According to PBEsol, Mg3ZnO4 in Cmmm has a volume of the unit cell (16 atoms) of 151.1 Å³.
According to LDA, InGaSSe in R3m has a conventional cell volume (hexagonal axes) of 289.3 Å³, a number of formula units Z of 3 and a volume per atom of 24.11 Å³.
At the PET-OMat-S (machine-learned potential) level, AgSbSeS2 in Cm, #8 shows a cell volume V (Z = 4) of 524.5 Å³.
At the PBEsol level, B2 AlIr in Pm-3m shows a cell volume of 26.75 Å³ and a number of formula units Z of 1.
At the GAM level, MgCdSe2 in R3m, #160 shows a unit cell volume (hexagonal axes) of 353.4 Å³, a number of atoms in the cell of 12 and a volume per atom of 29.45 Å³.
At the r2SCAN level, ScNbO4 in I41/a, #88 shows a cell volume (24 atoms) of 263.3 Å³.
At the r2SCAN level, Ba4TiNb9O18 in P4/mmm, #123 shows a volume of the unit cell (Z = 1) of 423.7 Å³.
At the r2SCAN level, NaSiBO4 in I-4, #82 shows a volume of the conventional unit cell of 149.9 Å³ and a number of atoms in the cell of 14.